First-principles data

BaAu2SiS4 (I222, No. 23) was studied in r2SCAN+rVV10, where its electron density of states mass equals 0.34 m_e, its effective density of conduction states at 300 K equals 4.9e+18 per cm³, its distance to the next conduction band equals 1.82 eV, its hole mass equals 0.47 m_e, its hole density of states mass equals 0.58 m_e and its effective density of valence states at 300 K equals 1.1e+19 per cm³. Within DFT-r2SCAN, Cs3(NH3)4H3 (I-43d, No. 220) is found to have an electron density of states mass of 2.5 m_e, an effective density of conduction states at 300 K of 9.8e+19 per cm³, a distance to the next conduction band of 0.04 eV, a hole mass of 17 m_e, a hole density of states mass of 20 m_e and an effective density of valence states at 300 K of 2.2e+21 per cm³. Within DFT-r2SCAN, Mg7Si2O8(OH)6 (P63) is found to have an electron density of states mass of 0.43 m_e, an effective density of conduction states at 300 K of 7e+18 per cm³, a distance to the next conduction band of 1.65 eV, a hole mass of 17 m_e, a hole density of states mass of 21 m_e and an effective density of valence states at 300 K of 2.4e+21 per cm³. KSbPo2 (C2/c) was studied in r2SCAN+rVV10, where its electron density of states mass equals 0.77 m_e, its effective density of conduction states at 300 K equals 1.7e+19 per cm³, its distance to the next conduction band equals 0.05 eV, its hole mass equals 0.85 m_e, its hole density of states mass equals 1.9 m_e and its effective density of valence states at 300 K equals 6.6e+19 per cm³. BaReO4F (C2/m, No. 12) was studied in DFT-r2SCAN, where its electron density of states mass equals 3.1 m_e, its effective density of conduction states at 300 K equals 1.3e+20 per cm³, its distance to the next conduction band equals 0.09 eV, its hole mass equals 15 m_e, its hole density of states mass equals 24 m_e and its effective density of valence states at 300 K equals 2.9e+21 per cm³. Within DFT-r2SCAN, PdGaF5 (palladium gallium fluoride) (Immm, No. 71) is found to have an electron density of states mass of 14 m_e, an effective density of conduction states at 300 K of 1.3e+21 per cm³, a distance to the next conduction band of its spin of 0.41 eV, a hole mass of 2.3 m_e, a hole density of states mass of 2.4 m_e and an effective density of valence states at 300 K of 9e+19 per cm³. Within r2SCAN+U+rVV10, serpentine Ni3Ge2O5(OH)4 (P31m, No. 157) is found to have an electron density of states mass of 0.31 m_e, an effective density of conduction states at 300 K of 4.4e+18 per cm³, a distance to the next conduction band of its spin of 2.12 eV, a distance to the conduction bottom of the other spin of 0.06 eV, a hole mass of 2.8 m_e and a hole density of states mass of 4.5 m_e. Within r2SCAN+U, SrZn2MnF8 (strontium zinc manganese fluoride) (I-4, No. 82) is found to have an electron density of states mass of 0.32 m_e, an effective density of conduction states at 300 K of 4.5e+18 per cm³, a distance to the next conduction band of its spin of 3.94 eV, a distance to the conduction bottom of the other spin of 0.30 eV, a hole mass of 13 m_e and a hole density of states mass of 13 m_e. Within DFT-r2SCAN, DyY3V4O16 (dysprosium yttrium vanadium oxide) (C222, No. 21) is found to have an electron density of states mass of 1.2 m_e, an effective density of conduction states at 300 K of 3.3e+19 per cm³, a distance to the next conduction band of 0.35 eV, a hole mass of 4.2 m_e, a hole density of states mass of 6.1 m_e and an effective density of valence states at 300 K of 3.7e+20 per cm³. Within DFT-r2SCAN, Na3AuO2 (P42/mnm) is found to have an electron density of states mass of 1.5 m_e, an effective density of conduction states at 300 K of 4.6e+19 per cm³, a distance to the next conduction band of 0.37 eV, a hole mass of 5.4 m_e, a hole density of states mass of 4.9 m_e and an effective density of valence states at 300 K of 2.7e+20 per cm³. KGdTe2 (potassium gadolinium telluride) (R-3m, No. 166) was studied in r2SCAN+rVV10, where its electron density of states mass equals 1.1 m_e, its effective density of conduction states at 300 K equals 2.8e+19 per cm³, its distance to the next conduction band of its spin equals 0.02 eV, its hole mass equals 0.60 m_e, its hole density of states mass equals 1.1 m_e and its effective density of valence states at 300 K equals 2.8e+19 per cm³. Li2Cr2O7·2H2O (C2/c, No. 15) was studied in DFT-r2SCAN, where its electron density of states mass equals 5.0 m_e, its effective density of conduction states at 300 K equals 2.8e+20 per cm³, its distance to the next conduction band equals 0.00 eV, its hole mass equals 9.2 m_e, its hole density of states mass equals 7.1 m_e and its effective density of valence states at 300 K equals 4.8e+20 per cm³. Within r2SCAN+rVV10, Ga2RuBr8 (C2/m) is found to have an electron density of states mass of 1.2 m_e, an effective density of conduction states at 300 K of 3.4e+19 per cm³, a distance to the next conduction band of 0.35 eV, a hole mass of 6.4 m_e, a hole density of states mass of 5.4 m_e and an effective density of valence states at 300 K of 3.2e+20 per cm³. Within r2SCAN+rVV10, C7H8AgN3O4 (P-1, No. 2) is found to have an electron density of states mass of 5.2 m_e, an effective density of conduction states at 300 K of 3e+20 per cm³, a distance to the next conduction band of 0.04 eV, a hole mass of 12 m_e, a hole density of states mass of 12 m_e and an effective density of valence states at 300 K of 1e+21 per cm³. Sr2Ca3Sb4 (P21/c) was studied in r2SCAN+rVV10, where its electron density of states mass equals 6.3 m_e, its effective density of conduction states at 300 K equals 4e+20 per cm³, its distance to the next conduction band equals 0.00 eV, its hole mass equals 0.69 m_e, its hole density of states mass equals 1.1 m_e and its effective density of valence states at 300 K equals 3e+19 per cm³. KLi2VCl6 (potassium lithium vanadium chloride) (R-3, No. 148) was studied in r2SCAN+U+rVV10, where its electron density of states mass equals 4.5 m_e, its effective density of conduction states at 300 K equals 2.4e+20 per cm³, its distance to the next conduction band of its spin equals 1.58 eV, its distance to the conduction bottom of the other spin equals 1.21 eV, its hole mass equals 5.3 m_e and its hole density of states mass equals 7.2 m_e.